Simulation summary

## Ca4RhZn3 (Pmm2)
DFT-r2SCAN results
Ca-3d N(E_F) per eV per Ca atom: 0.51
Rh-4d N(E_F) per eV per Rh atom: 0.28
Zn-3d N(E_F) per eV per Zn atom: 0.007

## SrGa2(P2O7)2 (P-1)
DFT-r2SCAN results
rms atomic displacement of strontium per Cartesian direction at 0 K: 0.047 Å
rms atomic displacement of gallium per Cartesian direction at 0 K: 0.037 Å
rms atomic displacement of phosphorus per Cartesian direction at 0 K: 0.039 Å
rms atomic displacement of oxygen per Cartesian direction at 0 K: 0.056 Å

## NaAu₂Cl₃ (I4/mmm, no. 139)
DFT-PBEsol results
directional harmonic mean hole mass ⟨1/m_h*⟩⁻¹: 0.831 m_0
isotropic shear modulus μ (Hill approximation): 6.63 GPa
E_Hill: 18.20 GPa
C11: 14.51 GPa
C12: 12.31 GPa

## Cu₂MgIn₂S₅ (Cm, no. 8)
DFT-r2SCAN results
Pugh ratio (K/G): 2.78
longitudinal wave velocity: 4.97 km s⁻¹
shear wave velocity: 2.45 km s⁻¹
Debye velocity: 2.75 km s⁻¹
Debye temperature (Θ_D): 294 K
κ_min: 0.71 W/mK

## cubic ScPt₃(100)/cubic ErMg(100)
r2SCAN+rVV10 results
ideal work of separation (W_sep): 4.49 J m-2
closest atomic contact across the interface: 2.55 Å
V_CPD: 2.17 eV

## Ti₅Ru₆Zn (Immm, no. 71)
DFT-r2SCAN results
formation energy from the elements: -0.72 eV atom⁻¹

## melt-quenched amorphous Sn₀.₇₅Ga₀.₁₃Zn₀.₁₂O₁.₈₁₅
r2SCAN+rVV10 results
remark: a learned potential made the glass
clamped-ion relative permittivity: 4.25
relative permittivity ε_r (static): 14.4

## Si₂CN₄ (Aea2, no. 41), under biaxial strain of -3% in the (010) plane
WC results
computed energy gap: 4.21 eV

## Pb₅HgTe₆ (C2/m, no. 12)
DFT-PBEsol results
lowest zone-center optical phonon frequency (negative if imaginary): 14.40 cm^-1

## F-43m GaAs(110) on Fd-3m La2Zr2O7(110)
r2SCAN+rVV10 with HSE06 band edges results
valence band step from the substrate to the film: 3.43 eV
conduction band step from the substrate to the film: -0.816 eV

## YB₄ (P4/mbm, no. 127), at T = 300 K
DFT-r2SCAN results
remark: metallic, and in good metals electrons carry most of the heat; the lattice part leaves out scattering by electrons, so may be too high
electronic contribution to the thermal conductivity at 300 K (Wiedemann–Franz law): 39 W/mK
κ_L: 42 W/mK
isotopically pure lattice thermal conductivity: 45 W/mK
lattice contribution to the thermal conductivity with 100 nm grains: 13 W/mK
lattice thermal diffusivity: 18 mm²/s
volumetric heat capacity at constant volume: 2.35 MJ/(m³ K)
specific-heat-weighted anharmonic phonon linewidth in percent of frequency: 0.49
measured: thermal conductivity 29.2 W/(m K) (300 K)

## YFeAl2 (Cmcm), double counting: fixed, bands: pbesol, kelvin: 600
PBEsol+DMFT at 600 K with a fixed double counting, paramagnetic results
DMFT spectral gap in the paramagnetic state: 0.0 eV
mass enhancement m*/m from DFT+DMFT: 1.81
electronic specific heat coefficient γ per formula unit from dynamical mean-field theory: 21.5 mJ/(mol K²)
largest long-lived local moment along one axis in paramagnetic DMFT: 1.02 μB
largest DMFT instantaneous on-site magnetic moment (z component): 1.96 μB

## Li₃Ce₂NpSe₆ (C2/m, no. 12)
DFT-r2SCAN results
Ce-projected spin moment magnitude from a calculation with spin-orbit coupling: 1.01 μB
Np-projected spin moment magnitude from a calculation with spin-orbit coupling: 3.55 μB

## Co₅Ni₇B₄ (P1, no. 1)
DFT-PBEsol results
density of states within about 0.4 eV of the Fermi energy: 1.038 states/eV per atom
near-E_F spin polarization: -39.26 %
maximum spin magnetic moment on a single atom: 1.199 μB

## V₂Al (Fmmm, no. 69)
PBEsol+DMFT results
maximum PM-phase persistent d-shell moment: 0.241 μB
maximum equal-time d-shell moment: 1.898 μB
quasiparticle mass renormalization: 1.319

## MoVS4 (Cm), sheet, 2 layers
rVV10 results
cleaving energy: 0.53 J m-2

## KPtS2O9 (P-1)
DFT-r2SCAN results
O 2p PDOS per atom integrated over occupied states: 4.7
band center ε_2p − E_F of occupied O states: -3.80 eV

## Al₄Sb₃As (P4̄3m, no. 215), electron carriers
r2SCAN + SOC results
thermopower at 900 K for a doping level of 1e+18 cm⁻³: -523 μV/K
thermopower at 900 K for a doping level of 1e+19 cm⁻³: -340 μV/K
thermopower at 900 K for a doping level of 1e+20 cm⁻³: -200 μV/K
thermopower at 900 K for a doping level of 1e+21 cm⁻³: -106 μV/K

## Sc6RhIr5 (Cmmm)
DFT-r2SCAN results
density of states at the Fermi level with spin-orbit coupling: 0.21 per eV per atom
SOC-corrected cohesive energy: 6.20 eV atom⁻¹

## K₂MnGeSe₄ (I4̄2m, no. 121)
r2SCAN+rVV10 results
mean net atomic charge of K from Bader analysis: 0.80 e
mean net atomic charge of Mn from Bader analysis: 1.12 e
mean net atomic charge of Ge from Bader analysis: 1.02 e
mean net atomic charge of Se from Bader analysis: -0.93 e

## BaCu₂Ga (Pmmn, no. 59)
DFT-r2SCAN results
mean net atomic charge of Ba from Bader analysis: 1.17 e
mean net atomic charge of Cu from Bader analysis: -0.40 e
mean net atomic charge of Ga from Bader analysis: -0.36 e

## monoclinic ZrO₂, Hf–Ta defect pair (Hf_{Zr}–Ta_{Zr})
DFT-HSE06 results
E_b (positive if bound) for Fermi level at the host's own trapped hole's level: 0.01 eV
E_b (positive if bound) for E_F at midgap: 0.01 eV
E_b (positive if bound) for E_F at the CBM: 0.00 eV
E_b (positive if bound) for neutral pair from neutral constituents: 0.00 eV

## Ir₃S₈ (R3̄, no. 148)
DFT-r2SCAN results
g(E_F): 0.052 per eV per atom

## HfNiAuSi₂ (I4̄m2, no. 119)
rSCAN results
density of states within about 0.4 eV of the Fermi energy: 0.329 states/eV per atom

## Tl₂CuCl₃F (Cmmm, no. 65)
DFT-r2SCAN results
computed energy gap: 0.69 eV

## langasite-type La₃Ga₅HfO₁₄
PBEsol, at the ground state's structure results
estimated energy of the trivalent cerium 5d state below the bottom of the conduction band: -0.30 eV

## Sc₃Al₅O₁₂ (Ia3̄d, no. 230), at T = 300 K
DFT-r2SCAN results
κ_L: 5.2 W/mK
isotopically pure lattice thermal conductivity: 5.5 W/mK
lattice contribution to the thermal conductivity with 100 nm grains: 4.0 W/mK
lattice thermal diffusivity: 1.8 mm²/s
volumetric heat capacity at constant volume: 2.85 MJ/(m³ K)
specific-heat-weighted anharmonic phonon linewidth in percent of frequency: 2.6

## Li2RaGeS4 (I-42m)
DFT-r2SCAN results
Ge 4s PDOS per atom integrated over occupied states: 1.2
mean energy of the filled germanium 4s states measured from the valence band edge: -9.49 eV
Ge 4p PDOS per atom integrated over occupied states: 2.2
S 3p PDOS per atom integrated over occupied states: 5.0
mean energy of the filled sulfur 3p states measured from the valence band edge: -1.55 eV

## In₂NpO₆ (P4₂/mnm, no. 136)
DFT-r2SCAN results
formation energy relative to the convex hull: 4 meV atom⁻¹
E_coh: 5.26 eV atom⁻¹
ρ: 7.76 g/cm3
energy of formation including the spin-orbit interaction: -2.376 eV atom⁻¹

## Ga₇Al₃ (P1̄, no. 2), neutral Ga-site vacancy (V_{Ga}) (site 2 of 4), simulation box of 30 atoms
DFT-r2SCAN results
average outward relaxation of the first-neighbor shell around the defect: -0.086 Å
greatest distance moved by any host atom: 0.177 Å

## Ni₉GaAl₂ (P4/mmm, no. 123)
DFT-r2SCAN results
imaginary part of the interband dielectric function at 0.5 eV: 28
imaginary part of the interband dielectric function at 0.75 eV: 47
imaginary part of the interband dielectric function at 1 eV: 64
imaginary part of the interband dielectric function at 1.25 eV: 50
imaginary part of the interband dielectric function at 1.5 eV: 43
imaginary part of the interband dielectric function at 2 eV: 24

## LaHfN2 (R-3m), (10-14) surface
the study of adsorption in HSE06 (starting from r2SCAN's structures) results
E_ads(H) from HSE06: -0.33 eV
E_ads(S) from HSE06: -1.45 eV
hydrogen adsorption energy minus sulfur adsorption energy with the HSE06 hybrid functional: 1.12 eV